FrCdAs (space group P4/nmm) was studied in G0W0 from r²SCAN (with r²SCAN's spin-orbit coupling added), where its calculated lowest direct G₀W₀ quasiparticle gap including SOC equals 0.70 eV and its calculated Eg,dir − Eg (G0W0+SOC) equals 0.04 eV.
Within G0W0 from r²SCAN (with r²SCAN's spin-orbit coupling added), Li2MgSnS4 (space group Pmn21) is found to have a calculated lowest direct G₀W₀ quasiparticle gap including SOC of 4.31 eV and a calculated Eg,dir − Eg (G0W0+SOC) of 0.00 eV.
SrPdTeO6 (space group P312) was studied in G0W0 from r²SCAN (with r²SCAN's spin-orbit coupling added), where its calculated lowest direct G₀W₀ quasiparticle gap including SOC equals 3.70 eV and its calculated Eg,dir − Eg (G0W0+SOC) equals 0.05 eV.
Zn3Al2S6 (space group R3) was studied in G0W0 from r²SCAN (with r²SCAN's spin-orbit coupling added), where its calculated lowest direct G₀W₀ quasiparticle gap including SOC equals 4.28 eV and its calculated Eg,dir − Eg (G0W0+SOC) equals 0.00 eV.
MgBe2N2 (space group P-3m1) was studied in G0W0 from r²SCAN, where its calculated lowest direct G₀W₀ quasiparticle gap including SOC equals 7.38 eV and its calculated Eg,dir − Eg (G0W0+SOC) equals 1.16 eV.
Within G0W0 from r²SCAN (with r²SCAN's spin-orbit coupling added), Sr6Y2Ga4O15 (space group P2/c) is found to have a calculated lowest direct G₀W₀ quasiparticle gap including SOC of 6.07 eV and a calculated Eg,dir − Eg (G0W0+SOC) of 0.00 eV.
BaLa2ZnO5 (space group I4/mcm) was studied in G0W0 from r²SCAN (with r²SCAN's spin-orbit coupling added), where its calculated lowest direct G₀W₀ quasiparticle gap including SOC equals 5.62 eV and its calculated Eg,dir − Eg (G0W0+SOC) equals 0.29 eV.